Computed values

According to DFT (PBE), BiNaS2 (R-3m) has a net magnetic moment of 0.00 μB/formula unit.
According to r2SCAN+rVV10, ZrS4 (Cmmm) has a net magnetic moment of 0.00 μB/formula unit.
At the DFT (r2SCAN) level, Bi2Ac3Sb (P4/nmm) shows a net magnetic moment of 0.00 μB/formula unit.
According to WC, CuAlCo3W (I4/mmm) (remark: another spin order may be lower) has a net magnetic moment of 0.79 μB/formula unit.
According to DFT (r2SCAN), Ba2MnTcO6 (Fm-3m) has a net magnetic moment of 0.57 μB/formula unit.
At the PBE+U level, Gd2Rb3Cl9 (P-3m1) (remark: another spin order may be lower) shows a net magnetic moment of 14.0 μB/formula unit.
According to r2SCAN+U, MnCa2SbO6 (C2/m) has a net magnetic moment of 0.00 μB/formula unit.
According to PBE+U, Fe3MgGe2O8 (C2/m) has a net magnetic moment of 0.00 μB/formula unit.
According to DFT (r2SCAN), melilite-type CuBa2Ge2O7 has a net magnetic moment of 0.00 μB/formula unit.
According to DFT (PBEsol), AlZrPt2 (P63/mmc) has a net magnetic moment of 0.00 μB/formula unit.
According to DFT (r2SCAN), LiCu4 (I4/m) has a net magnetic moment of 0.00 μB/formula unit.
At the r2SCAN+rVV10 level, Pd6TiGe6 (P6/mmm) (remark: another spin order may be lower) shows a net magnetic moment of 1.31 μB/formula unit.